| crystal | space group | method | result | measured |
|---|---|---|---|---|
| orthorhombic Li$_3$BeO$_5$P | Pna2$_1$, no. 33 | DD-r2SCANH | computed band gap 9.88 eV | - |
| rock-salt LuS | Fm-3m | GGA-PBEsol | electrons' mean free path at 300 K 4.466 nm | - |
| hexagonal FeTaSb | P6$_3$mc, no. 186 | r²SCAN | volume 18.2 Å³/atom | - |
| monoclinic GaCaLiN$_2$ | P2$_1$/c, no. 14 | r²SCAN | density 4.10 g/cm³; energy above competing phases -42 meV/atom; cohesive energy 4.08 eV/atom | GaCaLiN2 (monoclinic): density = 4.042 g/cm³ (173 K, calculated from X-ray cell) |